formula & symmetry & method & remark & result \\
\hline
Sn₄Se₃Te & Cmmm & r2SCAN+SOC & - & cell volume 454.1 Å³; number of formula units Z 2 \\
Sr2PdPtH8 & C2/m & MACE-MPA-0 (machine-learned potential) & - & volume of the unit cell (24 atoms) 304.0 Å³ \\
SrRhIrP₂ & P3₂21 & DFT-r2SCAN & - & volume of the conventional unit cell 277.3 Å³; number of atoms in the cell 15 \\
PrOs₂Si₂ & I4/mmm & DFT-r2SCAN & - & unit cell volume (Z = 2) 176.0 Å³; volume per atom 17.60 Å³ \\
D022 TiAl₃ & I4/mmm & PET-OMat-S (machine-learned potential) & - & volume of the conventional unit cell (8 atoms) 126.7 Å³; volume per atom 15.84 Å³ \\
KMnS2 & I-42d & DFT-PBE & - & unit cell volume 388.8 Å³; number of formula units Z 4; volume per atom 24.30 Å³ \\
ordered Sc₀.₅Al₀.₅N & P4/nmm & DFT-r2SCAN & - & unit cell volume (8 atoms) 79.80 Å³ \\
K₃Li₃MgI₈ & R3̄m & r2SCAN+rVV10 & - & unit cell volume (hexagonal axes, Z = 3) 1589 Å³; volume per atom 35.32 Å³ \\
HfO₂ & P4₂/nmc & DFT-r2SCAN & - & unit cell volume (Z = 2) 65.61 Å³; volume per atom 10.93 Å³ \\
UMoC₂ & Pnma & DFT-PBEsol & - & cell volume V 194.9 Å³; number of atoms in the cell 16; volume per atom 12.18 Å³ \\
Y₂O₃ & R3̄c & PET-OMAD-S (machine-learned potential) & - & cell volume (hexagonal axes) 427.7 Å³; number of atoms in the cell 30; volume per atom 14.26 Å³ \\
Sr₃TiAl₂O₉ & P3̄m1 & DFT-r2SCAN & - & unit cell volume (15 atoms) 169.4 Å³; volume per atom 11.29 Å³ \\
HfZrPd2Au4 & P2/c & DFT-r2SCAN & - & unit cell volume 277.6 Å³; number of formula units Z 2 \\
CuZnP₂O₇ & C2/m & DFT-r2SCAN & not the ground state & unit cell volume 475.7 Å³; number of atoms in the cell 44 \\
SmS2 & Pbcm & rVV10 & - & volume of the unit cell 279.3 Å³; number of atoms in the cell 12 \\
Ag2TaVO6 & R3 & DFT-r2SCAN & - & volume of the conventional unit cell (hexagonal axes, Z = 3) 346.8 Å³ \\